Calculated properties

## Ba2Ge5N8 [Pmn21]
r²SCAN+rVV10 results
volume of the conventional unit cell (30 atoms): 430.2 Å³

## InScPt2Ga2 [#164]
MS-PBEl results
unit cell volume: 103.4 Å³
number of atoms in the cell: 6

## Pd4Cd4Ag [#44]
MACE-MPA-0 (machine-learned potential) results
cell volume V (Z = 2): 320.0 Å³
volume per atom: 17.78 Å³

## ErMg [#221]
r2SCAN results
conventional cell volume (2 atoms): 53.22 Å³